DFT results

compound  space group  case  method  remark  result
SnYF<sub>7</sub>  P2<sub>1</sub>/c  hole transport  r2SCAN + spin-orbit coupling  The holes are so heavy that they may hop rather than move in bands, which the calculation assumes  maximum S²σ/τ at 300 K 2.1 ×10¹⁰ W/(m K² s); maximum S²σ/τ at 600 K 2.0 ×10¹⁰ W/(m K² s); maximum S²σ/τ at 900 K 2.3 ×10¹⁰ W/(m K² s)
barium hexaboride (BaB<sub>6</sub>)  Pm-3m  n-type carriers  HSE06 + spin-orbit coupling  -  Seebeck coefficient at 900 K and a carrier concentration of 1e+18 cm⁻³ -70 μV K⁻¹; Seebeck coefficient at 900 K and a carrier concentration of 1e+19 cm⁻³ -200 μV K⁻¹; Seebeck coefficient at 900 K and a carrier concentration of 1e+20 cm⁻³ -176 μV K⁻¹
potassium sulfamate (KNH<sub>2</sub>SO<sub>3</sub>)  Pbcm  (100)-oriented surface, top layer K, then N, from the bulk band edges  r2SCAN  -  surface ionisation energy 6.14 eV
CsSmSiS4  P212121  -  r2SCAN+rVV10  -  C44 12.0 GPa; C55 7.6 GPa; C66 15.8 GPa
PtZr<sub>2</sub>Hf  P4/mmm  -  r2SCAN  -  CIELAB lightness L* 84; CIELAB red-green coordinate a* -2; CIE b* 10; metric chroma C*<sub>ab</sub> 10
Ca(SCN)2  C2/c  Eu on Ca's site  r2SCAN with HSE06 band edges  -  (+/0) charge transition level above the VBM 1.14 eV; (+/0) charge transition level below the CBM 3.46 eV
Ba<sub>2</sub>GeS<sub>5</sub>  Cm  -  r2SCAN+rVV10  -  C11 56.1 GPa; C12 25.1 GPa; C13 25.5 GPa; C22 79.6 GPa; C23 13.9 GPa; C33 64.4 GPa
Fe<sub>2</sub>MnScC  P4/mmm  -  r2SCAN  -  distance between the nearest iron and carbon atoms 1.99 Å; distance between the nearest manganese and carbon atoms 2.01 Å; distance between the nearest scandium and manganese atoms 2.82 Å
Au<sub>1−x</sub>Ag<sub>x</sub> (x = 0.254)  Fm-3m  random solid solution  r2SCAN  -  mixing energy -43.8 meV/atom; regular-solution interaction parameter -0.231 eV per shared site; density ρ 16.58 g/cm³; (V − V<sub>Vegard</sub>)/V<sub>Vegard</sub> -0.1 %
gadolinium vanadate (GdVO<sub>4</sub>)  I4<sub>1</sub>/amd  Ti incorporated on the Gd sublattice, sublattice concentration 1/6  mTASK  -  M<sub>tot</sub> per cell 36 Bohr magnetons; maximum site-projected spin moment 6.772 Bohr magnetons
Ge<sub>3</sub>As<sub>4</sub>  P-43m  -  HSE06  -  calculated electronic band gap 0.64 eV
HgCs<sub>2</sub>SbCl<sub>6</sub>  Fm-3m  wavelength: 633, thickness: 10  r2SCAN+rVV10, from the optical spectrum  -  intraband plasma frequency 2.55 eV
Ge2ON2  Cmc21  Al on Ge's site  r2SCAN with HSE06 band edges  further charges may be stable  number of singly occupied orbitals in the 0 charge state 1; number of singly occupied orbitals in the -1 charge state 0.00
MoRe<sub>2</sub>S<sub>5</sub>Se  Cm  -  PET-OMAD-S+D3(BJ) (machine-learned potential)  -  bulk modulus B<sub>0</sub> 74 GPa
ZnAuAgTi  F-43m  -  r2SCAN  -  real dielectric function ε<sub>1</sub>(633 nm) 1.1; imaginary part of the dielectric function at 633 nm 12
AcMnTl<sub>2</sub>Cl<sub>8</sub>  P-1  -  r2SCAN+U+rVV10  -  electron band mass 7.90 m₀
ZrHf<sub>2</sub>Ge  Cmcm  -  r2SCAN  -  C44 60.6 GPa; C55 91.2 GPa; C66 62.9 GPa
In<sub>2</sub>Cu<sub>2</sub>Te<sub>3</sub>S  C2  In-site vacancy, in the growth regime where the defect forms most readily  r2SCAN+rVV10 with HSE06 band edges  -  defect formation energy at the valence band maximum (q = 0) 2.17 eV; defect formation energy at the valence band maximum (q = -1) 2.20 eV; defect formation energy at the valence band maximum (q = -2) 2.54 eV; defect formation energy at the valence band maximum (q = -3) 3.19 eV
In<sub>2</sub>Ni<sub>3</sub>Mg  Cmmm  -  r2SCAN  -  wavelength of the dip in R(λ) 410 nm; reflectance at the local minimum of the reflection spectrum 34 %
Al<sub>2</sub>Hg<sub>2</sub>S<sub>5</sub>  C2  -  HSE06  -  calculated minimum direct band gap 2.74 eV; calculated fundamental gap including spin–orbit effects 2.71 eV
CoCaN  P4<sub>2</sub>/mmc  at T = 300 K  r2SCAN  -  single-grain lattice thermal conductivity κ<sub>l</sub> (a axis, 100 nm grain) 21 W m-1 K-1; lattice thermal conductivity along the b axis within a single 100 nm grain 21 W m-1 K-1; single-grain lattice thermal conductivity κ<sub>l</sub> (c axis, 100 nm grain) 4.5 W m-1 K-1
Gd<sub>2</sub>CaTe<sub>4</sub>  P2/m  155Gd Mössbauer effect  r2SCAN+rVV10  -  mean IS (vs. SmPd<sub>3</sub> source) 0.54 mm/s
a-Se-Te-Ge (28 at.% Te and 27 at.% Ge, balance Se)  -  -  r2SCAN+rVV10  a learned potential made the glass  density ρ 4.63 g/cm³
Zr<sub>4</sub>C<sub>2</sub>SbS  P-6m2  -  SevenNet-l3i5 (machine-learned potential)  -  C<sub>44</sub> 60.60 GPa; polycrystalline Poisson's ratio ν (Hill average) 0.322; v<sub>L</sub> (polycrystal) 5.841 km s⁻¹; polycrystalline shear wave velocity 2.994 km s⁻¹; Θ<sub>D</sub> (elastic) 388.4 K
Zn<sub>5</sub>CuZr<sub>6</sub>  Immm  -  r2SCAN  -  C44 64.3 GPa; C55 23.0 GPa; C66 63.9 GPa
SnInRhSr  R3m  -  r2SCAN  -  volume 26.4 Å³/atom
HgFrF<sub>5</sub>  Imma  -  r2SCAN  -  net magnetization 0.01 μ_B/atom
lanthanum rhodate (LaRhO<sub>3</sub>)  Pnma  -  r2SCAN + spin-orbit coupling  The undoped crystal's own electrons and holes change the coefficient by 10 μV/K or more up to 10¹⁸ per cm³ at 600 K and up to 10¹⁹ at 900 K, and the second set's often at heavier doping and lower temperature too. Those values, of which some even have their sign reversed, hang on the gap, and on giving electrons and holes the same relaxation time. r2SCAN usually makes a gap too narrow. HSE06 gives these bands a gap of 2.12 eV  S<sub>a</sub> (undoped, 600 K) -474 μV K⁻¹; S<sub>a</sub> (undoped, 900 K) -379 μV K⁻¹; intrinsic b-axis thermopower at 600 K 326 μV K⁻¹; intrinsic b-axis thermopower at 900 K 70 μV K⁻¹; intrinsic Seebeck coefficient along the c axis at 600 K -452 μV K⁻¹; intrinsic Seebeck coefficient along the c axis at 900 K -382 μV K⁻¹
Co<sub>2</sub>Fe<sub>6</sub>N  I4/mmm  -  HSE06  -  calculated electronic band gap 0.00 eV
Al<sub>x</sub>Ga<sub>1−x</sub>As (x = 0.9375)/AlAs<sub>1−x</sub>Sb<sub>x</sub> (x = 0.25) heterojunction, pseudomorphic on GaAs(001)  -  -  HSE06 + spin-orbit coupling  -  conduction band offset E<sub>c</sub>(second layer) − E<sub>c</sub>(first layer) -0.091 eV; valence band offset E<sub>v</sub>(first layer) − E<sub>v</sub>(second layer) -0.471 eV; calculated bandgap of the first layer 1.968 eV; calculated bandgap of the second layer 1.406 eV
Fe<sub>3</sub>Cr<sub>3</sub>GeAs<sub>2</sub>  P-62m  -  r2SCAN  -  net magnetization 0.52 μ_B/atom
Pd<sub>4</sub>Sr<sub>2</sub>As<sub>3</sub>  I-4m2  -  PET-OMAD-S (machine-learned potential)  -  heat of formation -0.80 eV per atom